DFT results

* trigonal K<sub>3</sub>BiAs<sub>6</sub>Se<sub>12</sub> [P-3]: r2SCAN+rVV10 and r2SCAN average ħω_LO 18 meV
* rhombohedral ordered Cd<sub>0.2</sub>Zn<sub>0.8</sub>Se [R3m]: r2SCAN meta-GGA average ħω_LO 29 meV
* tetragonal RhSnSbO<sub>6</sub> [P4<sub>2</sub>nm]: r2SCAN meta-GGA average ħω_LO 67 meV